r²SCAN run on YPt4Ge12 (space group Im-3) finished: optical dielectric constant (real part, 633 nm) = 1.3, ε″(633 nm) = 15
r²SCAN run on Zn₂AgCa₃ (space group P4/mmm, No. 123) finished: optical dielectric constant (real part, 633 nm) = -4.6, ε″(633 nm) = 4.5
r²SCAN run on Zr2CuSb3 (space group P-4m2) finished: optical dielectric constant (real part, 633 nm) = 2.0, ε″(633 nm) = 14
r²SCAN run on Rh₄FeTi₅ (space group P4/mmm, No. 123) finished: optical dielectric constant (real part, 633 nm) = 1.0, ε″(633 nm) = 19